| Crystal | Space group | Case | Functional | Result |
|---|---|---|---|---|
| TaSc2LiO6 | R3, rhombohedral | +2.25% biaxial strain parallel to (0001), zero out-of-plane strain | r2SCAN meta-GGA | lowest optical phonon at the zone centre (negative if imaginary) 147.7 cm⁻¹ |
| Al2GaAs2Sb | P3m1, trigonal | - | r2SCAN meta-GGA | lowest optical phonon at the zone centre (negative if imaginary) 53.11 cm⁻¹; mean lattice thermal conductivity at 300 K 29.59 W/(m K); lattice thermal conductivity across the c axis at 300 K 32.51 W/(m K); lattice thermal conductivity along the c axis at 300 K 23.75 W/(m K); mean lattice thermal conductivity at 300 K with a single isotope of each element 30.15 W/(m K) |
| HgAlSc2 | Fm-3m, cubic | - | DFT-LDA | lowest optical phonon at the zone centre (negative if imaginary) 112.0 cm⁻¹ |
| BAl6Sb3As4 | C2/m | - | PET-MAD-S 1.6 (machine-learned potential) | lowest optical phonon at the zone centre (negative if imaginary) -299.9 cm⁻¹ |
| YLaO3 | P3m1, trigonal | - | r2SCAN meta-GGA | lowest optical phonon at the zone centre (negative if imaginary) 119.6 cm⁻¹; mean lattice thermal conductivity at 300 K 4.652 W/(m K); lattice thermal conductivity across the c axis at 300 K 4.567 W/(m K); lattice thermal conductivity along the c axis at 300 K 4.822 W/(m K); mean lattice thermal conductivity at 300 K with a single isotope of each element 4.653 W/(m K) |
| Al2BaSe4 | I422, tetragonal | - | DFT (PBEsol) | lowest optical phonon at the zone centre (negative if imaginary) 34.23 cm⁻¹; mean electronic relative permittivity 5.544; mean lattice thermal conductivity at 300 K 2.242 W/(m K); lattice thermal conductivity across the c axis at 300 K 1.240 W/(m K); lattice thermal conductivity along the c axis at 300 K 4.246 W/(m K); mean lattice thermal conductivity at 300 K with a single isotope of each element 2.274 W/(m K) |
| ScTiCu2 | P4/mmm | - | PET-OMat-S (machine-learned potential) | lowest optical phonon at the zone centre (negative if imaginary) 130.5 cm⁻¹ |
| PtHfS3Se | Cm, monoclinic | - | r2SCAN+rVV10 | lowest optical phonon at the zone centre (negative if imaginary) 73.11 cm⁻¹ |
| Sr3Al2O6 | I4/mmm | -0.8% biaxial strain in the (001) plane | r2SCAN meta-GGA | lowest optical phonon at the zone centre (negative if imaginary) 96.00 cm⁻¹; mean lattice thermal conductivity at 300 K 9.724 W/(m K); lattice thermal conductivity across the c axis at 300 K 11.16 W/(m K); lattice thermal conductivity along the c axis at 300 K 6.848 W/(m K); mean lattice thermal conductivity at 300 K with a single isotope of each element 9.758 W/(m K) |
| ZnAl2GeO6 | R3 | - | r2SCAN meta-GGA | lowest optical phonon at the zone centre (negative if imaginary) 138.2 cm⁻¹; mean electronic relative permittivity 3.550; long-wavelength refractive index (mean over directions) 1.884; birefringence (extraordinary less ordinary index) -0.028 |
| AlKS2 | I-42d, tetragonal | - | r2SCAN meta-GGA | lowest optical phonon at the zone centre (negative if imaginary) 72.62 cm⁻¹; mean electronic relative permittivity 3.703; long-wavelength refractive index (mean over directions) 1.924; birefringence (extraordinary less ordinary index) -0.050 |
| Nb2TiBaO8 | P-3m1, trigonal | - | PET-OMAD-S (machine-learned potential) | lowest optical phonon at the zone centre (negative if imaginary) -42.11 cm⁻¹ |
| YTaO4 | I41/amd | - | r2SCAN meta-GGA | lowest optical phonon at the zone centre (negative if imaginary) 88.77 cm⁻¹; mean lattice thermal conductivity at 300 K 3.276 W/(m K); lattice thermal conductivity across the c axis at 300 K 3.170 W/(m K); lattice thermal conductivity along the c axis at 300 K 3.486 W/(m K); mean lattice thermal conductivity at 300 K with a single isotope of each element 3.277 W/(m K) |
| Hf2ZrSe2Te4 | P3m1 | -0.8% uniaxial strain along [11-20] | r2SCAN+D3(BJ) | lowest optical phonon at the zone centre (negative if imaginary) 16.92 cm⁻¹ |
| AuRb2H5 | I4mm, tetragonal | biaxial ε_∥ = +3.6%, (001) plane | PBEsol+D3(BJ) | lowest optical phonon at the zone centre (negative if imaginary) 64.56 cm⁻¹ |
| TaCu2In | Fm-3m | - | PET-OMat-S (machine-learned potential) | lowest optical phonon at the zone centre (negative if imaginary) 133.2 cm⁻¹ |
| CuAlSe2 | P42/m | +0.75% biaxial strain in the (001) plane | r2SCAN meta-GGA | lowest optical phonon at the zone centre (negative if imaginary) 49.99 cm⁻¹ |
| BiAuS2 | R-3m, rhombohedral | biaxial ε_∥ = +1.5%, (0001) plane | N12 | lowest optical phonon at the zone centre (negative if imaginary) 36.01 cm⁻¹; mean electronic relative permittivity 8.739; long-wavelength refractive index (mean over directions) 2.956 |
| Ni2Nb | Immm, orthorhombic | biaxial ε_∥ = +2.4%, (001) plane | r2SCAN meta-GGA | lowest optical phonon at the zone centre (negative if imaginary) 158.1 cm⁻¹ |
| ScSbSe | P4/nmm, tetragonal | - | r2SCAN meta-GGA | lowest optical phonon at the zone centre (negative if imaginary) 48.27 cm⁻¹ |
| Mg2Pd2Sn | Immm | on the lattice of Mg2Pd2Ga | PET-OMat-S (machine-learned potential) | lowest optical phonon at the zone centre (negative if imaginary) -50.06 cm⁻¹ |
| CdCu2SiTe3Se | Cm, monoclinic | - | MACE-MPA-0 (machine-learned potential) | lowest optical phonon at the zone centre (negative if imaginary) 46.42 cm⁻¹ |
| CoAg2Mo | Cmcm, orthorhombic | - | MACE-MPA-0 (machine-learned potential) | lowest optical phonon at the zone centre (negative if imaginary) -57.67 cm⁻¹ |
| GaAsO4 | I-4, tetragonal | - | DFT (PBEsol) | lowest optical phonon at the zone centre (negative if imaginary) 131.7 cm⁻¹; mean electronic relative permittivity 2.789; mean lattice thermal conductivity at 300 K 5.639 W/(m K); lattice thermal conductivity across the c axis at 300 K 6.339 W/(m K); lattice thermal conductivity along the c axis at 300 K 4.240 W/(m K); mean lattice thermal conductivity at 300 K with a single isotope of each element 5.650 W/(m K) |